r2SCAN predicts that Sc2Co2Si in Immm has a V/N of 15.3 Å3/atom. r2SCAN gives Rb3LaNp2O9 in P-3m1 a m*_DOS (electrons) of 8.3 m0, an effective density of states for electrons at room temperature of 6e+20 cm^-3, an energy difference from the first conduction band to the next with the same spin of 0.00 eV, a hole density-of-states effective mass of 39 m0, an effective density of states in the valence band at room temperature of 6.1e+21 cm^-3 and an energy separation to the next valence band of the same spin of 0.42 eV. r2SCAN+rVV10 gives the Fm-3m YP(100)/Fm-3m TaN(100) interface, coincidence cell 2 a work of separation W_sep of 1.41 J/m², a shortest interatomic distance across the interface of 2.37 angstrom and a contact potential of 0.979 eV. r2SCAN gives B33 HfPt in Cmcm a magnetic moment per atom of 0.00 μB per atom. r2SCAN gives Mg2ZrCu in P4mm a reflectivity (450 nm) of 57 %, a reflectivity (550 nm) of 52 %, a reflectivity (633 nm) of 52 % and a reflectivity (650 nm) of 52 %. PBEsol+DMFT gives Mn3Pt in Pm-3n (remark: not the ground state) a largest long-lived d-shell local moment in the paramagnetic state of 3.687 Bohr magnetons and a largest unscreened (instantaneous) d-shell local moment of 3.817 Bohr magnetons. HSE06 with r2SCAN's spin-orbit shift gives the CdBr2/HfSe3 vdW heterojunction a theoretical bandgap of the bottom layer of 1.05 eV and a theoretical bandgap of the top layer of 4.38 eV. r2SCAN predicts that MgAg2Au in P4/mmm has a plasma frequency of 8.20 eV, a vF,rms of 12.8 ×10⁵ m/s, a resistivity–mean free path product (ρλ) of 9.62 ×10⁻¹⁶ Ω m², a minimum plasma energy ħω_p of 8.03 eV, a Drude plasma energy (maximum over directions) of 8.54 eV and a ρλ product along the best axis of 8.96 ×10⁻¹⁶ Ω m². r2SCAN gives Sr3Ag4Au2 in C2/m a plasma frequency of 4.68 eV, a vF,rms of 8.13 ×10⁵ m/s, a resistivity–mean free path product (ρλ) of 18.8 ×10⁻¹⁶ Ω m², a minimum plasma energy ħω_p of 3.69 eV, a Drude plasma energy (maximum over directions) of 5.15 eV and a ρλ product along the best axis of 15.8 ×10⁻¹⁶ Ω m². r2SCAN predicts that Hf2ZrVMn2Si4 in Cm (+1.6% uniaxial strain along [010]) has a V/N of 15.3 Å3/atom. r2SCAN, against HSE06's band edges predicts that a Cr atom occupying an Al lattice site (Cr(Al)) in ordered In0.25Al0.75N in Cm has a defect donor level below the conduction band edge of 1.37 eV, an acceptor level above the VBM of 3.22 eV and a depth of the defect's deepest level from the nearer band edge of 1.37 eV. r2SCAN+rVV10 predicts that Cs2Pt3NpS6 in Fmmm has a theoretical bandgap of 1.07 eV. r2SCAN+rVV10 predicts that MgWO4 in C2/c has a W 5d orbital occupancy per atom of 3.1, a W 5d-band center vs. VBM (occupied states) of -3.77 eV, an O 2p orbital occupancy per atom of 4.9 and an O 2p-band center vs. VBM (occupied states) of -2.10 eV. HSE06 predicts that CrVO3 in R-3 has a theoretical bandgap of 2.75 eV. HSE06 predicts that RbGa3(SeO3)2F6 in P63mc has a theoretical smallest direct band-gap energy Eg,dir of 6.99 eV and a theoretical band gap including spin-orbit coupling of 6.94 eV. r2SCAN+rVV10 with HSE06 band edges predicts that the C vacancy (V(C)) in C4H4BrN2NaO3 in C2/c (frac. coords [0.21, 0.05, 0.67], Wyckoff symbol 8f) has an ε(2+/0) − Ev of 0.13 eV, an Ec − ε(2+/0) of 4.34 eV, an ε(0/-) − Ev of 4.36 eV and an Ec − ε(0/-) of 0.11 eV.